Simulation summary

Within DFT (r2SCAN), ZrW4Mo5 [P4/mmm] is found to have a number of electrons in occupied 4d states per Zr atom of 3.1, a normalized first moment of the occupied Zr 4d projected density of states about E_F of -1.93 eV, a number of electrons in occupied 5d states per W atom of 4.8, a normalized first moment of the occupied W 5d projected density of states about E_F of -2.95 eV, a number of electrons in occupied 4d states per Mo atom of 5.3 and a normalized first moment of the occupied Mo 4d projected density of states about E_F of -2.69 eV.

BaAgBSe3 [C2/m] was studied in r2SCAN+rVV10, where its average volume per atom equals 25.4 Å³ per atom.

Within r2SCAN+rVV10 with HSE06 band edges, Hg vacancy in Mg2HgCdSe4 [I-42m] (in the growth that favours it most) is found to have a formation energy in the +4 charge state with the Fermi level at the valence band maximum of 2.23 eV, a formation energy in the +3 charge state with the Fermi level at the valence band maximum of 1.68 eV, a formation energy in the +2 charge state with the Fermi level at the valence band maximum of 1.43 eV, a formation energy in the 0 charge state with the Fermi level at the valence band maximum of 2.63 eV, a formation energy in the -1 charge state with the Fermi level at the valence band maximum of 2.92 eV and a formation energy in the -2 charge state with the Fermi level at the valence band maximum of 4.13 eV.

Within DFT (r2SCAN), Cs2HfBr6 [R-3m] is found to have a lowest q = 0 optical phonon frequency ν_opt (minus sign if imaginary) of 31.45 cm^-1, a direction-averaged optical dielectric constant of 3.139, a static refractive index n(0) averaged over directions of 1.772 and a birefringence Δn (n_e − n_o) of 0.000.

Within DFT (PBEsol), Y2SiGe [Amm2] is found to have a heat of formation of -0.95 eV atom⁻¹.

Within r2SCAN + SOC, YCrTaO6 [P-31c] is found to have a Cr orbital moment for magnetization along the c axis of -0.022 Bohr magnetons.

Within r2SCAN+rVV10, NaCaBr2Cl [Cmcm] is found to have a DOS effective mass m_d* of the conduction band of 1.0 m0, a N_c at room temperature of 2.6e+19 per cm³, a gap to the next-higher conduction band of 0.08 eV, an effective mass of holes of 2.0 m0, a density of states effective mass of holes of 2.0 m0 and a N_v at room temperature of 6.9e+19 per cm³.

Within r2SCANh, RbK2Nb3O9 [P3m1] (remark: doubtful: it includes the strain energy of another functional's geometry) is found to have a ΔH_mix relative to KNbO3 (R3m) and RbNbO3 (R3m) of 2.446 meV atom⁻¹.

Within DFT (r2SCAN), Sc2WNi9 [P4/mmm] (remark: metallic, and in good metals electrons carry most of the heat) is found to have a B/G of 2.05, a longitudinal elastic wave velocity (v_l) of 5.83 km/s, a sound velocity v_T (shear mode) of 3.17 km/s, a mean sound velocity v_m of 3.54 km/s, a Debye temperature T_D of 458 K and an amorphous limit of the lattice thermal conductivity of 1.3 W/mK.

Within r2SCAN with HSE06 band edges, O vacancy in Lu3ScO6 [R-3] (site 18f at 0.03 0.21 0.4) is found to have a free-to-bound emission linewidth at room temperature (electron capture in charge state +2) of 0.60 eV.

Within DFT (r2SCAN), the (201) surface of ullmannite-type NiSbSe (no spin) is found to have a surface energy of 0.60 J m⁻².

ZnFe3(P2O7)2 [P21/c] was studied in r2SCAN+U, where its B/G equals 2.65, its longitudinal elastic wave velocity (v_l) equals 6.36 km/s, its sound velocity v_T (shear mode) equals 3.19 km/s, its mean sound velocity v_m equals 3.57 km/s, its Debye temperature T_D equals 481 K and its amorphous limit of the lattice thermal conductivity equals 1.4 W/mK.

RhSbTe [P213] was studied in DFT (r2SCAN), where its modulus of rigidity equals 73 GPa and its Young's modulus equals 180 GPa.

Within hybrid DFT (HSE06), TbHP4O12 [P21/c] (remark: 4f levels left out) is found to have a theoretical E_gap of 7.71 eV.

Within hybrid DFT (HSE06), Ti substituting for Mo in Hf2MoZn2 [Cmmm] (1 in 7) is found to have a density of states N(E) averaged over approximately E_F ± 0.4 eV of 0.506 states/eV per atom.

Within r2SCAN+rVV10, CeCI [C2/m] is found to have a net magnetization of 0.00 μB per atom.